First-principles data

Calculations on pyrite-type ruthenium disulfide [Pa-3, no. 205] with DFT-r2SCAN yield a magnetic moment per atom of 0.00 Bohr magnetons per atom. With MS0, we obtain for ScIrBa2O6 [Fm-3m, no. 225] a magnetic moment per atom of 0.20 Bohr magnetons per atom. Calculations on Tl4Y3UTe8 [R-3m] with r2SCAN+rVV10 yield a magnetic moment per atom of 0.00 Bohr magnetons per atom. Calculations on NiPd9Sn2 [P4/mmm] with DFT-r2SCAN yield a magnetic moment per atom of 0.18 Bohr magnetons per atom. Calculations on Zn3Ru8Te19 [Cmc21] with r2SCAN+rVV10 yield a magnetic moment per atom of 0.00 Bohr magnetons per atom. With DFT-r2SCAN, we obtain for VTi5 [Amm2, no. 38] a magnetic moment per atom of 0.00 Bohr magnetons per atom. With r2SCAN+rVV10, we obtain for PuAgCl4 [C2/m, no. 12] a magnetic moment per atom of 0.00 Bohr magnetons per atom. Calculations on trivanadium heptoxide [Pmmn, no. 59] with r2SCAN+U+rVV10 yield a magnetic moment per atom of 0.10 Bohr magnetons per atom. Calculations on Ir4Sc16Ba15O45 [P1, no. 1] with DFT-r2SCAN yield a magnetic moment per atom of 0.00 Bohr magnetons per atom. With DFT-r2SCAN, we obtain for CdAg2GeS4 [I-4, no. 82] a magnetic moment per atom of 0.00 Bohr magnetons per atom. Calculations on WMoO2S2 [Pmc21] with r2SCAN+rVV10 yield a magnetic moment per atom of 0.00 Bohr magnetons per atom. Calculations on SnTi2Hf [Cmcm, no. 63] with DFT-r2SCAN yield a magnetic moment per atom of 0.00 Bohr magnetons per atom.